First-principles data

Crystal	Space group	Case	Method	Result
Mg$_2$Ga$_2$Se$_2$S$_3$	P$\bar{3}$m1	at T = 300 K	r2SCAN+rVV10	median speed (heat carriers along the worst direction) 1.1 km/s; median lifetime (heat carriers along the worst direction) 42 ps
CrPTeS$_3$	C2/m	at T = 300 K	r2SCAN+rVV10	median speed (heat carriers along the best direction) 2.3 km/s; median lifetime (heat carriers along the best direction) 28 ps
BiGaAl2S6	C2/c	at 300 K	r2SCAN+rVV10	median speed (heat carriers along the best direction) 1.3 km/s; median lifetime (heat carriers along the best direction) 4.5 ps
Ba$_2$Ca$_2$As$_2$O	I4/mmm	at T = 600 K	r2SCAN+rVV10	median speed (heat carriers along the worst direction) 1.7 km/s; median lifetime (heat carriers along the worst direction) 13 ps
alpha-Ga4GeO8	C2/m	at 600 K	r²SCAN	median speed (heat carriers along the best direction) 2.8 km/s; median lifetime (heat carriers along the best direction) 3.4 ps
KScH$_2$As$_2$O$_8$	C2/c	at T = 300 K	r²SCAN	median speed (heat carriers) 1.8 km/s
tin(II) phosphite (SnHPO$_3$)	Cc	at T = 300 K	r2SCAN+rVV10	median speed (heat carriers along the best direction) 2.1 km/s; median lifetime (heat carriers along the best direction) 10 ps
SrV$_4$O$_9$	P4/n	at T = 300 K	r2SCAN+U	median speed (heat carriers along the worst direction) 1.9 km/s; median lifetime (heat carriers along the worst direction) 10 ps
MoPt2-type WPt$_2$	-	at T = 300 K	r²SCAN	median speed (heat carriers along the worst direction) 1.6 km/s; median lifetime (heat carriers along the worst direction) 15 ps
BaCrSe$_2$F	P2$_1$/m	at T = 300 K	r²SCAN	median speed (heat carriers along the worst direction) 1.4 km/s; median lifetime (heat carriers along the worst direction) 19 ps
MnPt$_3$Se$_8$	R$\bar{3}$m	at T = 300 K	r2SCAN+rVV10	median speed (heat carriers along the worst direction) 0.97 km/s; median lifetime (heat carriers along the worst direction) 86 ps
SnTeSe$_4$	C2/m	at T = 300 K	r2SCAN+rVV10	median speed (heat carriers along the worst direction) 1.1 km/s; median lifetime (heat carriers along the worst direction) 52 ps
Fe2TaTe3	P21/m	at 300 K	r2SCAN+rVV10	median speed (heat carriers along the worst direction) 1.0 km/s; median lifetime (heat carriers along the worst direction) 64 ps
calcium ferrite-type MgAl2O4	Pnma	at 300 K	r²SCAN	median speed (heat carriers along the worst direction) 3.7 km/s; median lifetime (heat carriers along the worst direction) 4.9 ps
Ba$_2$SrCaSb$_2$O	Immm	at T = 300 K	r2SCAN+rVV10	median speed (heat carriers along the worst direction) 1.6 km/s; median lifetime (heat carriers along the worst direction) 18 ps
strontium lutetium oxide (SrLu$_2$O$_4$)	Pnma	at T = 600 K	r²SCAN	median speed (heat carriers along the worst direction) 2.0 km/s; median lifetime (heat carriers along the worst direction) 9.5 ps
FeSn$_2$(BO$_3$)$_2$	C2/m	at T = 300 K	r2SCAN+U+rVV10	median speed (heat carriers along the best direction) 1.8 km/s; median lifetime (heat carriers along the best direction) 6.6 ps
CmHBr$_2$	P6$_3$/mmc	at T = 300 K	r2SCAN+rVV10	median speed (heat carriers along the worst direction) 1.0 km/s; median lifetime (heat carriers along the worst direction) 57 ps
KLuO$_2$	R$\bar{3}$m	at T = 300 K	r²SCAN	median speed (heat carriers along the worst direction) 2.2 km/s; median lifetime (heat carriers along the worst direction) 15 ps
AuSiAs	C2	at T = 300 K	r²SCAN	median speed (heat carriers along the worst direction) 1.4 km/s; median lifetime (heat carriers along the worst direction) 150 ps
AuInS$_2$	P6$_3$/mmc	at T = 300 K	r²SCAN	median speed (heat carriers along the worst direction) 1.4 km/s; median lifetime (heat carriers along the worst direction) 41 ps
orthorhombic Ca₂MnAlSe₅	#36	at 300 K	r²SCAN	median speed (heat carriers along the worst direction) 1.2 km/s; median lifetime (heat carriers along the worst direction) 3.7 ps
chantalite (CaAl$_2$SiO$_4$(OH)$_4$)	-	at T = 300 K	r²SCAN	median speed (heat carriers) 3.8 km/s
NaCdAlF$_6$	Pnma	at T = 300 K	r²SCAN	median speed (heat carriers along the best direction) 1.9 km/s; median lifetime (heat carriers along the best direction) 2.3 ps